DFT results

crystal & symmetry & case & method & adsorption energy of CO in the random phase approximation [eV] \\
\hline
Zr5TiN6 & C2/m & (111) surface & RPA, on RPBE's structures & -1.60 \\